Compound & Symmetry & Method & Result \\
\hline
Pd3PtAu2 & P4/mmm & r2SCAN meta-GGA & unit cell volume 94.86 Å³; number of formula units Z 1 \\
C₁₈H₁₅Cl₃O₂ & #2 & r²SCAN+rVV10 & unit cell volume 813.2 Å³; number of formula units Z 2; volume per atom 10.70 Å³ \\
Cr₂Ir & #227 & optPBE-vdW & unit cell volume (Z = 8) 300.0 Å³; volume per atom 12.50 Å³ \\
GeSi₂O₆ & #15 & r2SCAN meta-GGA & unit cell volume 390.2 Å³; number of atoms in the cell 36 \\
Cd2I3Cl & R-3m & r²SCAN+D3(BJ) & unit cell volume (hexagonal axes) 1224 Å³; number of formula units Z 6 \\
YAgCoF₆ & #150 & PBE+U & unit cell volume (27 atoms) 409.3 Å³ \\
CsBa2SnS4Cl & P21/c & PBE0 & unit cell volume 1135 Å³; number of atoms in the cell 36; volume per atom 31.52 Å³ \\
ErVO₃ & #62 & r2SCAN meta-GGA & unit cell volume 219.8 Å³; number of atoms in the cell 20 \\